DFT results

Compound, Symmetry, Case, Functional, Remark, Result
NbPt2Ni, I-4m2, -, PBEsol, -, lowest ω_opt(Γ) (< 0 if imaginary) 131.1 cm^-1; ρph(300 K) in the ab plane 17.02 μΩ cm; c-axis electron-phonon resistivity at 300 K 17.76 μΩ cm; electron-phonon coupling constant λ 0.303; electronic mean free path at T = 300 K 8.451 nm
Cu2Ga2TeSe3, C2, -, strained cells' stresses (r2SCAN), -, AMSET input longitudinal modulus 106 GPa
Bi2TeS2, P321, -, rev-vdW-DF2, -, average volume per atom 30.2 Å^3/atom
Se0.61Sb0.3Ge0.09 glass, -, -, r2SCAN+rVV10, a learned potential made the glass; this method failed its lab check; its conductivities tend to be low, harmonic (Allen-Feldman) thermal conductivity at 600 K 0.167 W/(m·K)
Pd2CuAu4, C2/m, -, r2SCAN, -, occupation n_4d per Pd atom 9.5; occupied Pd 4d band center relative to the Fermi level -2.29 eV; occupation n_3d per Cu atom 9.8; occupied Cu 3d band center relative to the Fermi level -2.16 eV; occupation n_5d per Au atom 9.7; occupied Au 5d band center relative to the Fermi level -4.29 eV
"O-Zr glass (33.3 at.% Zr, balance O)", -, "nitrogen at an interstitial site, mean over sites", HSE06, this method missed its lab check; a learned potential made the glass; only 2 of 6 sites gave a value, vertical trap level above the valence band edge for q = +1 → 0 4.01 eV; vertical trap depth below the conduction band edge for q = +1 → 0 1.28 eV
Ba2PbCeO6, R-3, -, r2SCAN, -, EFG tensor eigenvalue Vzz for Ba 5.32 ×10²¹ V/m²; EFG asymmetry (Ba) 0.00; magnitude of CQ(Ba) 30.4 MHz; highest-frequency Ba NQR line 15.2 MHz; EFG tensor eigenvalue Vzz for Pb 1.64 ×10²¹ V/m²; EFG asymmetry (Pb) 0.00
DyErO2Te, P21/m, -, r2SCAN, 4f levels left out, E_above_hull 0.0 meV/atom; density 8.16 g/cm^3; E_form (SOC) -3.299 eV atom⁻¹
stannite Cu2BeSnS4, -, negative charge carriers (e⁻), HSE06 with spin–orbit coupling, -, peak τ-scaled power factor σS²/τ at 300 K 7.3 ×10¹⁰ W/(m K² s); peak τ-scaled power factor σS²/τ at 600 K 21 ×10¹⁰ W/(m K² s); peak τ-scaled power factor σS²/τ at 900 K 36 ×10¹⁰ W/(m K² s)
Ca3Ga2Si3O12, Ia-3d, "neutral oxygen vacancy, O-rich", r2SCAN, -, energy of formation 6.25 eV
In2Al4P3As3, P3m1, -, r2SCAN, -, harmonic mean of the directional hole effective masses 0.274 mₑ
Cs3OsH7, Fmm2, 189Os Mössbauer effect, r2SCAN, -, Os IS (vs. 189Ir source) 0.06 mm/s
Fe3Rh4Ir, Pmma, -, r2SCAN, -, computed energy gap 0.00 eV
Cu2CdSiSe2Te2, C2, -, PBEsol+D3, -, harmonic mean of the directional hole effective masses 0.132 mₑ
Na3Ni2SnO6, P-1, -, r2SCAN+U, -, effective density of states at the valence band edge at 300 K 2.4e+20 cm⁻³; valence-band separation Ev1 − Ev2 within the VBM spin channel 0.00 eV; energy separation between the spin-up and spin-down valence-band maxima 0.69 eV
Sn2TeS, R-3m, -, r2SCAN+rVV10, -, bulk elastic modulus 53 GPa
NiSnTeO6, P-31c, -, HSE06, -, magnitude of the largest Ni magnetic moment within atomic spheres 1.77 μ_B
C5H6AgNO3, P21/c, -, r2SCAN+rVV10, -, effective mass of holes at 19° to the ab-plane normal 12 mₑ; hole effective mass along [010] 18 mₑ
Na2Pd3O4, Immm, -, r2SCAN, -, Pd–O nearest-neighbor distance 2.04 Å; Na–O nearest-neighbor distance 2.35 Å
rock-salt NiO(100) covered by tetragonal CuMnAs(001), -, -, r2SCAN+rVV10, -, shortest film–substrate distance 2.02 Å; interface dipole 0.818 eV
monoclinic VTe2, -, "(40-1) slab, Te termination above Te, V, Te and V", r2SCAN+rVV10, -, m_loc of the uppermost V sites 1.44 μ_B
KMn2InCl8, C2/m, -, r2SCAN+U+rVV10, -, Mn–Cl nearest-neighbor distance 2.40 Å; In–Cl nearest-neighbor distance 2.50 Å; K–Cl nearest-neighbor distance 3.08 Å
CoNiPd2As2, Ibam, -, r2SCAN, -, ⟨V_Bader⟩(Co) 10.3 Å3; ⟨V_Bader⟩(Ni) 10.5 Å3; ⟨V_Bader⟩(Pd) 16.4 Å3; ⟨V_Bader⟩(As) 14.9 Å3
NbPdS2, P63/mmc, -, r2SCAN, -, ⟨V_Bader⟩(Pd) 21.2 Å3; ⟨V_Bader⟩(Nb) 12.7 Å3; ⟨V_Bader⟩(S) 19.0 Å3
MgIn2Te4, P-42m, -, HSE06, -, computed energy gap 1.62 eV
Cu2IrZn, P4/mmm, -, HSE06, -, lowest ω_opt(Γ) (< 0 if imaginary) 139.9 cm^-1
A15 W3Si, -, -, r2SCAN, -, bare Drude plasma energy 6.03 eV; lowest plasmon energy 23.77 eV; solar absorptance αs (opaque) 40 %; visible light transmittance of a 10 nm film 14 %; average imaginary part of the interband relative permittivity (800–2500 nm) 32
Ni9Cu2Ag, C2/m, -, HSEsol, -, total magnetic moment per atom 0.64 μB per atom
TiPt2Se3Te3, P31m, +2.4% biaxial strain in the (0001) plane, LDA, -, mean density of states in a window of roughly ±0.2 eV centred on EF 0.210 states/eV per atom
Cd5OS4, I-4m2, -, r2SCAN with spin–orbit coupling, "The undoped crystal's own electrons and holes change the coefficient by 10 μV/K or more up to 10¹⁸ per cm³ at 900 K, and the second set's often at heavier doping and lower temperature too. Those values hang on the gap, and on giving electrons and holes the same relaxation time. r2SCAN usually makes a gap too narrow", relaxation-time-normalized electrical conductivity of the undoped crystal parallel to the a axis at 900 K 0.0076 ×10¹⁸ per Ω m s; σcc/τ at zero doping and T = 900 K 0.0076 ×10¹⁸ per Ω m s
half-Heusler HfOsTe, -, (110) slab, r2SCAN+rVV10, -, work function 3.94 eV
Ga2GeO4, Ama2, -, r2SCAN, signs depend on the cell's orientation, linear EO (Pockels) coefficient r51 4.11 pm/V; linear EO (Pockels) coefficient r33 3.16 pm/V; linear EO (Pockels) coefficient r13 2.07 pm/V; linear EO (Pockels) coefficient r23 1.71 pm/V; linear EO (Pockels) coefficient r42 1.30 pm/V